ZrTiSi (zirconium titanium silicide) (#62)
functional: MACE-MPA-0 (machine-learned potential)
remark: without LO-TO splitting
ω_max(Γ): 339 cm⁻¹

Ca₆Sn₂O (calcium tin oxide) (#225)
functional: r2SCAN meta-GGA
mean Bader basin volume V_Bader of Ca: 16.0 Å^3
mean Bader basin volume V_Bader of Sn: 56.7 Å^3
mean Bader basin volume V_Bader of O: 16.2 Å^3

intermetallic TbPt₂In (#194)
functional: r2SCAN meta-GGA
imaginary part of the dielectric constant due to interband transitions at 3 eV: 10
imaginary part of the dielectric constant due to interband transitions at 5 eV: 8.0

intermetallic Mg₆Ga₃Sn (#14)
functional: r2SCAN meta-GGA
total DOS at the Fermi energy calculated with SOC: 0.24 per eV per atom

Bi₂Ni₆O₉ (bismuth nickel oxide) (#147)
functional: r2SCAN+U
enthalpy of formation: -1.15 eV per atom

MgScZr₂N₄ (magnesium scandium zirconium nitride) (#74)
functional: r2SCAN meta-GGA
D(EF): 0.15 per eV per atom

Sr6Sn2O (P-3m1)
functional: r2SCAN meta-GGA
enthalpy of formation: -1.11 eV per atom

MoBO₄ (#82)
functional: HSE06 hybrid DFT
net spin moment: 0.17 μ_B/atom